Computed values

Compound; Symmetry; Case; Method; Remark; Result
Ca₅Sn₂As₆; #55; arsenic vacancy, 4h site at (0.07, 0.39, 0.5), under the most favorable growth conditions for the defect; r²SCAN+rVV10 with HSE06 band edges; further charges may be stable; "formation energy with Fermi level at valence band top (charge +1) -0.08 eV; formation energy with Fermi level at valence band top (charge 0) 0.71 eV"
SrTiO3; P4mm; interstitial Sr, in the growth that favours it most; r²SCAN with HSE06 band edges; "further charges may be stable; By its imaginary polar vibration the perfect crystal would distort at 0 K, and these numbers are for the undistorted form"; "formation energy with Fermi level at valence band top (charge +2) 0.05 eV; formation energy with Fermi level at valence band top (charge +1) 3.40 eV; formation energy with Fermi level at valence band top (charge 0) 6.76 eV"
pre-perovskite PbTiO3; I4/m; Bi on Pb's site, in the growth that favours it most; r²SCAN with HSE06 band edges; further charges may be stable; "formation energy with Fermi level at valence band top (charge +1) -2.20 eV; formation energy with Fermi level at valence band top (charge 0) 1.14 eV"
Mg₄TeSe₂S; #115; thulium incorporated on the magnesium sublattice, 2g site at (0, 0.5, 0.61), under growth conditions most favorable to the defect; r²SCAN+rVV10 with HSE06 band edges; further charges may be stable; "formation energy with Fermi level at valence band top (charge +1) -0.96 eV; formation energy with Fermi level at valence band top (charge 0) 1.31 eV; formation energy with Fermi level at valence band top (charge -1) 4.58 eV"